DFT results

Formula	Symmetry	Theory	Remark	B/G	Longitudinal acoustic velocity [km s⁻¹]	Shear sound velocity [km s⁻¹]	Mean sound speed [km s⁻¹]	θ_Debye [K]	Theoretical minimum κL [W/(m K)]
GeSiSe3	P-31m	r2SCAN+rVV10	metallic, and in good metals electrons carry most of the heat	2.14	3.44	1.85	2.06	215	0.49